RbMgAuTe<sub>2</sub> [Cmme] | r2SCAN+rVV10 | unit cell volume (20 atoms) 666.4 Å³
AlHBr [Immm] | GAM (remark: doubtful: it relaxed to a cell whose proportions differ from the given one's by over 8%) | unit cell volume 374.3 Å³ | number of formula units Z 4
LuThB<sub>4</sub> [P6/mmm] | DFT (PBEsol) | unit cell volume (Z = 1) 71.88 Å³
HfZr<sub>5</sub>N<sub>6</sub> [P-6m2] | PET-OMat-S (machine-learned potential) | unit cell volume (12 atoms) 145.0 Å³
Ti<sub>2</sub>TaCu<sub>6</sub> [P6/mmm] | MS2 | unit cell volume (9 atoms) 117.5 Å³
SrLa2MgRh [P4/mmm] | DFT (r2SCAN) | unit cell volume (5 atoms) 169.8 Å³ | volume per atom 33.95 Å³
KSrRhF<sub>6</sub> [P312] | hybrid DFT (HSE06) | unit cell volume 151.0 Å³ | number of formula units Z 1
RbHTe [P6<sub>3</sub>mc] | DFT (r2SCAN) | unit cell volume 216.7 Å³ | number of atoms in the cell 6